compound & space group & method & result \\
\hline
rhombohedral BaCaO8Ru2 & R-3 & r2SCAN & ab-plane hole mass 9.2 m0 \\
LiY3SiS7 & P63 & r2SCAN & ab-plane hole mass 3.1 m0; hole effective mass along [001] 1.6 m0 \\
triclinic BBaS3 & P1 & r2SCAN+rVV10 & effective mass of holes at 18° to the ab-plane normal 1.4 m0; hole effective mass along a direction 12° from [1−10] 1.9 m0; hole effective mass along a direction 14° from [110] 3.8 m0 \\
RbTl2Ga3F12 & R-3m & r2SCAN & ab-plane hole mass 13 m0; hole effective mass along [001] 38 m0 \\
orthorhombic La2NSb & Pnma & r2SCAN+rVV10 & hole effective mass along b 0.11 m0; hole eff. mass (a direction) 0.47 m0; hole effective mass along [001] 5.5 m0 \\
triclinic Cl4Cs2F2U & P-1 & r2SCAN+U & hole band mass in a direction inclined at 7° to [100] 43 m0 \\
ScCrO2Br2 & Pmm2 & r2SCAN+U+rVV10 & hole effective mass along b 0.47 m0; hole eff. mass (a direction) 6.8 m0 \\
monoclinic C9H7NO4Zn & C2/c & r2SCAN+rVV10 & effective mass of holes at 9° to the bc-plane normal 2.8 m0; m_h* (9° from c) 9.0 m0; hole effective mass along b 14 m0 \\
CsRbS & P4/nmm & r2SCAN+rVV10 & ab-plane hole mass 3.9 m0; hole effective mass along [001] 2.8 m0 \\
triclinic C19H14IN & P-1 & r2SCAN+rVV10 & hole effective mass along [001] 2.3 m0; effective mass of holes at 14° to the bc-plane normal 12 m0 \\
NaMn2H2Si3BO11 & P-1 & r2SCAN+U & hole eff. mass (a direction) 1.4 m0; hole mass 14° off the (010) normal 18 m0 \\
AgInO(SeO4) & C2/c & r2SCAN & hole effective mass along b 2.9 m0; m_h* (16° from c) 4.2 m0; effective mass of holes at 16° to the bc-plane normal 6.5 m0 \\